AgAu3Br4 (No. 16) by vdW-DF-cx -> unit cell volume (8 atoms) 205.9 Å³
Fe2Co2SiGe (Pmn21) by PET-OMat-S (machine-learned potential) -> unit cell volume (12 atoms) 136.8 Å³
MgTi4(PO4)6 (No. 148) by HSE06 -> unit cell volume (hexagonal axes, 105 atoms) 1308 Å³
MgZnLa2Sn2 (No. 71) by r2SCAN -> unit cell volume (12 atoms) 331.8 Å³
K2LiSb3O9 (No. 147) by r2SCAN -> unit cell volume (Z = 2) 435.3 Å³
BaHo2PdO5 (No. 127) by PET-OMat-S (machine-learned potential) -> unit cell volume (Z = 2) 252.6 Å³
diamond-cubic Ge (Fd-3m) by PBE -> unit cell volume (8 atoms) 193.5 Å³
Rb2PbO3 (No. 63) by PBEsol -> unit cell volume 484.5 Å³, number of formula units Z 4
Y2In3N5 (No. 36) by r2SCAN -> unit cell volume (40 atoms) 660.0 Å³, volume per atom 16.50 Å³
Ni3RuSi2 (No. 11) by r2SCAN -> unit cell volume (12 atoms) 136.4 Å³
Pt5S3Se5Te2 (No. 156) by r2SCAN+rVV10 -> unit cell volume 319.0 Å³, number of formula units Z 1
TaPd2 (Immm) by r2SCAN -> unit cell volume 93.24 Å³, number of atoms in the cell 6, volume per atom 15.54 Å³
Ag4S3O3 (No. 1) by HSE06 -> unit cell volume (Z = 1) 171.2 Å³, volume per atom 17.12 Å³
CsNaNiO2 (No. 12) by PBE+U -> unit cell volume (Z = 4) 370.6 Å³
Th5Cu6 (No. 65) by r2SCAN -> unit cell volume (Z = 2) 478.7 Å³
CdZn(NH2)F3 (No. 4) by HSE06 -> unit cell volume 421.8 Å³, number of atoms in the cell 32